formula  space group  case  theory  result
Fe2CrSi  Fm-3m  -  r²SCAN  B_0 258 GPa
(001)-oriented ZrFe4Si2 surface  #136  3.7 Å thick film  r²SCAN  specific surface energy 2.1 J m⁻²
ZrRhIn2  #63  -  r²SCAN  d_NN(Zr–Rh) 2.68 Å; d_NN(Rh–In) 2.76 Å
Rb2GdScS4  #164  -  r2SCAN+rVV10  m_e* in the ab plane 0.74 mₑ; electron effective mass along the c axis 1.4 mₑ